First-principles data

Formula, Space group, System, Method, Theoretical energy band gap [eV]
B3CMn4, Pm, -, DFT-PBE, 0.0
PRuSi, P21/c, -, DFT-r2SCAN, 0.0
caesium peroxide (CsO), Immm, +2.4% biaxial strain in the (001) plane, DFT-PBEsol, 1.6
LiO6Tc2V, Pnnm, -, r2SCAN+U, 0.8
Zr2HS3Br3, Cm, -, DFT-HSE06, 2.0
Cd2P3Rb, Imm2, -, DFT-HSE06, 0.0
zirconium(IV) selenide (ZrSe2), -, freestanding sheet, GFN1-xTB (tight binding), 0.7
CsSb2Zn, P21/c, -, DFT-HSE06, 1.3
elpasolite cesium sodium yttrium fluoride, Fm-3m, -, DD-r2SCANH with spin-orbit coupling, 12.5
CuNbO5Pb2, Cmm2, -, DFT-r2SCAN, 1.6
B2CsNbO6, Cm, -, DFT-HSE06, 4.8
LiNaNbO6Ta, R3, -, DFT-PBEsol, 3.2
AgBi2NaS4, C2/m, -, DFT-HSE06, 1.6
Li12Cu5Al3, Pmm2, -, DFT-PBE, 0.0
ClISr, Pnma, -, DFT-HSE06, 4.8
AlGa2P3, P3m1, +1.2% biaxial strain in the (0001) plane, PBE0@PBE, 2.8